Simulation summary

Calculations on intermetallic PaCu4Al2 (I4/mmm) with DFT (r2SCAN) yield a reflectance at 450 nm of 49 %, a reflectance at 550 nm of 58 %, a reflectance at 633 nm of 58 % and a reflectance at 650 nm of 58 %. With DFT (r2SCAN), we obtain for intermetallic Ca4IrPt (C2/c) a reflectance at 450 nm of 38 %, a reflectance at 550 nm of 49 %, a reflectance at 633 nm of 50 % and a reflectance at 650 nm of 50 %.